{"formula": "SnScCuTe2Se", "sg": "No. 63", "xc": "r2SCAN+SOC", "r2SCAN gap with the coupling [eV]": 0.73}
{"formula": "YInSe3", "sg": "P3m1", "xc": "r2SCAN+SOC", "r2SCAN gap with the coupling [eV]": 0.90}
{"formula": "Ga2SrBr8", "sg": "No. 12", "xc": "r2SCAN+SOC", "r2SCAN gap with the coupling [eV]": 3.49}
{"formula": "YFrSe2", "sg": "No. 166", "xc": "r2SCAN+SOC", "r2SCAN gap with the coupling [eV]": 2.05}